Calculated properties

compound; space group; theory; result
SnSi3; No. 31; DFT (LDA); "conventional cell volume 179.8 Å³; number of formula units Z 2"
Cu2CdSiS4; Pc; r2SCAN+rVV10; "volume of the conventional unit cell 302.9 Å³; number of formula units Z 2"
Sc4InC2Pb; No. 187; r2SCAN-L; cell volume (Z = 1) 149.0 Å³
Na2VF6; No. 136; PBE+U; "unit cell volume 256.0 Å³; number of atoms in the cell 18; volume per atom 14.22 Å³"
Nb4AlC3; P63/mmc; DFT (r2SCAN); cell volume V (Z = 2) 207.5 Å³
Ag2HgSI2; Cmc21; DFT (r2SCAN); cell volume (24 atoms) 762.2 Å³
Hg2Nb2O7 pyrochlore; -; DFT (r2SCAN); "unit cell volume 1152 Å³; number of atoms in the cell 88"
BaSr2Mg6N6; No. 162; DFT-PBEsol; "unit-cell volume 220.7 Å³; number of atoms in the cell 15"
HfZrO4; No. 88; PET-MAD-S 1.6 (machine-learned potential); unit cell volume (24 atoms) 269.0 Å³
CsMo3S3; No. 176; PET-MAD-S 1.6 (machine-learned potential); "volume of the conventional unit cell 342.1 Å³; number of formula units Z 2; volume per atom 24.44 Å³"
LiGe2N3; No. 9; DFT (r2SCAN); "volume of the unit cell 261.6 Å³; number of atoms in the cell 24; volume per atom 10.90 Å³"
Ti4RuCo4Ni; No. 123; PET-OMat-S (machine-learned potential); cell volume (Z = 1) 129.7 Å³
PbGePBr; No. 31; DFT (LDA); "unit cell volume 190.9 Å³; number of formula units Z 2"
Ti12SnSb3; No. 47; DFT (r2SCAN); "volume of the conventional unit cell 287.4 Å³; number of atoms in the cell 16; volume per atom 17.96 Å³"
MoBr2F; No. 59; r2SCAN+rVV10; "conventional cell volume (Z = 4) 391.8 Å³; volume per atom 24.49 Å³"
Li6Ca3MgP2N8; No. 6; DFT (r2SCAN); cell volume V (20 atoms) 211.0 Å³
InGeMoO6; No. 102; r2SCAN+U; "volume of the unit cell (18 atoms) 198.4 Å³; volume per atom 11.02 Å³"
CsKSe; R-3m; PET-OMat-S (machine-learned potential); "cell volume (hexagonal axes) 814.1 Å³; number of atoms in the cell 18"
P4S13; No. 1; r2SCAN+D4; "volume of the unit cell 482.8 Å³; number of formula units Z 1"
pyrite-type PdS2; No. 205; PBE+D3(BJ); "volume of the unit cell 203.4 Å³; number of atoms in the cell 12"
A15 Mo3Ge; -; DFT-PBEsol; unit-cell volume (8 atoms) 118.4 Å³
CdSnSeTe; No. 38; r2SCAN+rVV10; "unit cell volume 222.3 Å³; number of formula units Z 2; volume per atom 27.78 Å³"
YZr5N8; Pmn21; DFT (r2SCAN); unit cell volume (28 atoms) 360.4 Å³
HfPdSi; No. 62; HISS; unit cell volume (Z = 4) 191.3 Å³